r²SCAN+SOC predicts that conduction electrons in CaSO4·2H2O (C2/c) has a Seebeck coefficient α for a doping density of 1e+18/cm³ at 600 K of -505 μV/K, a Seebeck coefficient α for a doping density of 1e+19/cm³ at 600 K of -310 μV/K and a Seebeck coefficient α for a doping density of 1e+20/cm³ at 600 K of -133 μV/K.
r²SCAN gives Zr5Rh (Cmmm) a shear modulus of elasticity of 37.7 GPa, a Young modulus of 101 GPa, a transverse contraction ratio of 0.34, a density of 7.28 g cm⁻³, a bulk modulus (K) of 104 GPa and a universal anisotropy index (5G_V/G_R + K_V/K_R − 6) of 0.61.
r²SCAN predicts that La2MnTiS6 (P21/c) has an rms displacement of La along the a axis at 298 K of 0.119 Å, an rms displacement u_rms of La along [010] at T = 298 K of 0.089 Å, a u_rms,∥c(La, 298 K) of 0.105 Å, an rms displacement of Mn along the a axis at 298 K of 0.116 Å, an rms displacement u_rms of Mn along [010] at T = 298 K of 0.116 Å and a u_rms,∥c(Mn, 298 K) of 0.102 Å.
r²SCAN gives CsKNaH3 (P21/m) an energy above the convex hull of 21 meV/atom, a cohesive energy of 1.86 eV atom⁻¹ and a density of 2.46 g cm⁻³.
r²SCAN and r²SCAN+rVV10 gives Sr3BiN (Pm-3m) an ion-clamped dielectric constant of 9.27, an ionic part of the relative permittivity of 18.7, a refractive index of 3.05, a refractive index anisotropy (Δn) of 0.000, a sub-bandgap reflectance of 0.256 and an electronic polarizability volume of 24.6 Å³ per formula unit.
r²SCAN gives La2Ir3CuSi4 (P-4m2) a resistivity–mean free path product along the worst axis of 44.5 ×10⁻¹⁶ Ω m².
PBEsol predicts that Mg3Be2CdTe6 (Cm) has a conduction-band effective mass of 0.17 m_0.
r²SCAN+rVV10 gives glassy 33.3Ta2O5–48.5HfO2–18.2Y2O3 (mol%) (remark: a learned potential made the glass) a density of 7.95 g cm⁻³.